## ordered In0.2Ga0.4Al0.4 (P4/mbm)
r2SCAN results
N(EF): 0.39 per eV per atom

## IrCuZn2 (Pmmn)
r2SCAN results
minimum iridium–zinc bond distance d_min: 2.60 Å
minimum copper–zinc bond distance d_min: 2.61 Å

## RbKCa2Sb2 (P4mm)
r2SCAN+rVV10 results
volume per atom: 39.4 Å³/atom

## Cs4Li3CuSe2S2 (P-4m2)
rev-vdW-DF2 results
ρ: 4.38 g cm⁻³
E_compound − E_competing phases: 40 meV/atom

## Sr6Y2Al4O15 (C2), Li_Sr, Wyckoff 2a (0, 0, 0), at the chemical potential limit that most favors the defect
r2SCAN with HSE06 band edges results
remark: further charges may be stable
ΔEf(q = -1) with the Fermi energy at the VBM: 3.15 eV

## IrGeAs (Pmn2_1), temperature: 300
Boltzmann equation in PET-MAD, on a structure that the potential relaxed and DFT didn't results
κC/(κP + κC) at 300 K (phonon BTE, ML potential): 0.31 %
relative contribution of four-phonon processes to the scattering of heat-carrying modes at 300 K, from the Boltzmann transport equation with a machine-learned potential: 4.4 %
phonon mean free path at which the normalized cumulative κL reaches 0.5 (BTE with an MLFF, T = 300 K): 66.0 nm
MLIP lattice thermal conductivity in the a direction at 300 K from the phonon BTE: 15.54 W/mK
BTE-calculated LTC along the b axis at 300 K using a machine-learning force field (MLFF): 15.90 W/mK
κL along c at 300 K (MLIP-BTE): 19.73 W/mK

## Cu2MoO4 (Fddd)
r2SCAN with spin–orbit coupling results
S (undoped, 900 K): 354 μV/K

## BaCeN2 (Cm)
r2SCAN results
volume per atom: 18.7 Å³/atom

## KBe4As3 (P4/mmm)
MACE-MPA-0+D3(BJ) (machine-learned potential) results
remark: without LO-TO splitting
highest-frequency Γ mode without LO–TO splitting: 540 1/cm

## PtAg5 (P-62m)
r2SCAN results
shortest Ag–Ag distance: 2.82 Å
minimum platinum–silver bond distance d_min: 2.87 Å

## TiRuPtGa (I-4m2)
r2SCAN results
optical reflectivity R at 450 nm: 56 %
optical reflectivity R at 550 nm: 52 %
optical reflectivity R at 633 nm: 52 %
optical reflectivity R at 650 nm: 52 %

## VFeCoSi (F-43m)
r2SCAN results
ε″ (interband, 3 eV): 30
ε″ (interband, 5 eV): 8.7

## YCo4Si2 (P4_2/mnm)
r2SCAN results
total magnetic moment per atom: 0.79 Bohr magnetons per atom

## ordered Ge0.5Si0.5O2 (C222_1)
GW (G0W0 from PBE) results
calculated electronic band gap: 7.45 eV

## ordered Hf0.5Ti0.5N (I4_1/amd)
r2SCAN results
formation energy: -1.91 eV atom⁻¹

## Ba3SbP (P21/c)
r2SCAN+rVV10 results
electron effective mass: 1.10 mₑ

## Rb2NaAl3F12 (R-3m)
r2SCAN with spin–orbit coupling results
electronic band gap at the r2SCAN+SOC level: 7.79 eV

## Fe3Ni (R-3m), neutral Fe vacancy, 32-atom cell
PBEsol results
D(E) averaged from about 0.4 eV below to about 0.4 eV above EF: 1.016 states/eV per atom
electron spin polarization in an energy window around EF: -33.83 %
net magnetic moment of the simulation cell (spin only): 63.42 Bohr magnetons
maximum site-projected spin moment: 2.650 Bohr magnetons

## ML WSSe (S side down) contacted by Td-WTe2
r2SCAN+rVV10 results
ideal work of separation (unrelaxed): 0.272 J/m²
interfacial spacing: 3.42 Å
contact work function: 4.49 eV
vacuum-level shift ΔE_vac upon sheet adsorption: -0.588 eV

## Ba2OS (Pmn2_1), at T = 300 K
r2SCAN+rVV10 results
lattice contribution to the thermal conductivity: 2.1 W/mK
phonon thermal conductivity of the isotopically pure crystal: 2.1 W/mK
lattice thermal conductivity of a polycrystal with 100 nm grains: 1.7 W/mK
lattice thermal diffusivity (D_lat): 1.4 mm²/s
heat capacity at constant volume (Cv): 1.46 MJ/(m³ K)
heat-capacity-weighted anharmonic linewidth (% of frequency): 4.4

## Cu2As (P4/nmm)
r2SCAN results
λe-ph: 0.42
relative contribution of the three lowest phonon branches to λ: 34 %
superconducting critical temperature Tc: 0.31 K
Tc^aniso: 0.32 K
McMillan Tc: 0.37 K
Allen–Dynes Tc: 0.37 K

## Cs2ZrBr5Cl (I4mm)
HSE06 results
calculated electronic band gap: 3.83 eV

## NpO2(IO3) (Pna2_1)
r2SCAN and HSE06 results
total (electronic + ionic) dielectric constant: 8.2

## GeS2 (I-42d), Co_Ge
r2SCAN with HSE06 band edges results
(+/0) CTL above the VBM: 0.54 eV
(+/0) CTL below the CBM: 3.17 eV
(0/-) CTL above the VBM: 1.34 eV
(0/-) CTL below the CBM: 2.36 eV
(-/2-) CTL above the VBM: 2.42 eV
(-/2-) CTL below the CBM: 1.28 eV

## VCu3 (Pm-3m)
LDA results
total magnetic moment per atom: 0.71 Bohr magnetons per atom

## CsSrPuBr6 (P-31c)
r2SCAN+U results
absolute value of the nuclear quadrupole coupling constant of strontium: 7.63 MHz
highest NQR transition frequency for Sr: 1.26 MHz
principal EFG component Vzz at the Br site: 7.57 ×10²¹ V/m²
(Vxx − Vyy)/Vzz at the Br site: 0.85
absolute value of the nuclear quadrupole coupling constant of bromine: 56.5 MHz
highest NQR transition frequency for Br: 31.5 MHz

## AgMgInSe3 (Cm), n-type carriers
HSE06 with spin–orbit coupling results
thermoelectric power at 300 K and a carrier density of 1e+18 cm⁻³: -254 μV/K
thermoelectric power at 300 K and a carrier density of 1e+19 cm⁻³: -94 μV/K
thermoelectric power at 300 K and a carrier density of 1e+20 cm⁻³: -26 μV/K

## V3Te4Se2 (Cm)
LDA results
remark: doubtful: it includes the strain energy of another functional's geometry
formation energy: -0.44 eV atom⁻¹

## Rb2GeS3 (C2/m), n-type carriers
HSE06 with spin–orbit coupling results
thermoelectric power at 300 K and a carrier density of 1e+18 cm⁻³: -515 μV/K
thermoelectric power at 300 K and a carrier density of 1e+19 cm⁻³: -319 μV/K
thermoelectric power at 300 K and a carrier density of 1e+20 cm⁻³: -142 μV/K
thermoelectric power at 300 K and a carrier density of 1e+21 cm⁻³: -38 μV/K

## Sr3CaHf4O12 (Pm), La on Sr's site, site 1a at 0.48 0 0.51, in the growth that favours it most
r2SCAN with HSE06 band edges results
remark: further charges may be stable
ΔEf(q = +1) with the Fermi energy at the VBM: -4.81 eV

## LiYP4O12 (C2/c)
HSE06 results
calculated electronic band gap: 8.13 eV

## C (R-3m)
r2SCAN with spin–orbit coupling results
remark: The undoped crystal's own electrons and holes change the coefficient by 10 μV/K or more up to 10²⁰ per cm³ at 300 K, up to 10²⁰ at 600 K and up to 10²⁰ at 900 K, and the second set's often at heavier doping and lower temperature too. Those values, of which some even have their sign reversed, hang on the overlap, and on giving electrons and holes the same relaxation time. r2SCAN can close a real gap. HSE06 gives these bands no gap
Seebeck coefficient at zero doping and 300 K with 1/τ(E) ∝ DOS(E): -27 μV/K
Seebeck coefficient at zero doping and 600 K with 1/τ(E) ∝ DOS(E): -21 μV/K
Seebeck coefficient at zero doping and 900 K with 1/τ(E) ∝ DOS(E): -14 μV/K